DFT results

crystal	method	remark	result
ZrCl2(0001) on top of Pb2O3(10-2)	r²SCAN+rVV10 with HSE06 band edges	-	Ev(ZrCl2) - Ev(Pb2O3) 1.57 eV; Ec(ZrCl2) - Ec(Pb2O3) 0.95 eV
Mg3Sb2(0001) on top of HfSe2(0001)	r²SCAN+rVV10 with HSE06 band edges	-	Ev(Mg3Sb2) - Ev(HfSe2) 1.01 eV; Ec(Mg3Sb2) - Ec(HfSe2) 0.526 eV
AgCuS(100) on top of Cu2CdSiSe4(010)	r²SCAN+rVV10 with HSE06 band edges	-	Ev(AgCuS) - Ev(Cu2CdSiSe4) 0.580 eV; Ec(AgCuS) - Ec(Cu2CdSiSe4) 0.135 eV
AgGaSe2(103) on top of AgInS2(103), lattice match 4	r²SCAN+rVV10	not checked against measurements	Ev(AgGaSe2) - Ev(AgInS2) 0.26 eV; Ec(AgGaSe2) - Ec(AgInS2) 0.29 eV
cubic CdSe(110) on top of LaLuO3(001)	r²SCAN+rVV10 with HSE06 band edges	-	Ev(CdSe) - Ev(LaLuO3) 0.993 eV; Ec(CdSe) - Ec(LaLuO3) -4.17 eV
rhombohedral LaAlO3(10-14) on top of SiGe(110)	r²SCAN+rVV10 with HSE06 band edges	-	Ev(LaAlO3) - Ev(SiGe) -4.79 eV; Ec(LaAlO3) - Ec(SiGe) -0.55 eV
CuBr(110) on top of MoSe2(0001)	r²SCAN+rVV10 with HSE06 band edges	-	Ev(CuBr) - Ev(MoSe2) 0.07 eV; Ec(CuBr) - Ec(MoSe2) 0.86 eV
tetragonal ZrO2(001) on top of SrTiO3(100)	r²SCAN+rVV10 with HSE06 band edges	-	Ev(ZrO2) - Ev(SrTiO3) -1.06 eV; Ec(ZrO2) - Ec(SrTiO3) 1.30 eV
I-42d AgInSe2(101) on I-42d AgAlTe2(101), fit 2	r²SCAN+rVV10 with dielectric-dependent hybrid r²SCAN band edges	not checked against measurements	Ev(AgInSe2) - Ev(AgAlTe2) -0.32 eV; Ec(AgInSe2) - Ec(AgAlTe2) -1.55 eV
BeTe(110) on top of CuInSe2(110), lattice match 2	HSE06	this method missed its lab check	Ev(BeTe) - Ev(CuInSe2) -0.22 eV; Ec(BeTe) - Ec(CuInSe2) 1.43 eV
LiI(111) on top of Y3TaO7(110)	r²SCAN+rVV10 with HSE06 band edges	-	Ev(LiI) - Ev(Y3TaO7) 0.316 eV; Ec(LiI) - Ec(Y3TaO7) 0.214 eV
ZrS2(0001) on top of cubic HfO2(111)	r²SCAN+rVV10 with HSE06 band edges	-	Ev(ZrS2) - Ev(HfO2) 0.589 eV; Ec(ZrS2) - Ec(HfO2) -3.17 eV
BiOBr(001) on top of ZnIn2Se4(100)	r²SCAN+rVV10 with HSE06 band edges	-	Ev(BiOBr) - Ev(ZnIn2Se4) -0.80 eV
P42/nmc ZrO2(101) on R3m MoS2(0001)	r²SCAN+rVV10 with HSE06 band edges	-	Ev(ZrO2) - Ev(MoS2) -2.44 eV; Ec(ZrO2) - Ec(MoS2) 1.84 eV
CaMg2As2(10-11) on top of AlAs(110)	r²SCAN+rVV10 with HSE06 band edges	-	Ev(CaMg2As2) - Ev(AlAs) 0.610 eV; Ec(CaMg2As2) - Ec(AlAs) 0.473 eV
LiBr(100) on top of La2Si2O7(011)	r²SCAN+rVV10 with HSE06 band edges	-	Ev(LiBr) - Ev(La2Si2O7) 0.261 eV; Ec(LiBr) - Ec(La2Si2O7) -0.554 eV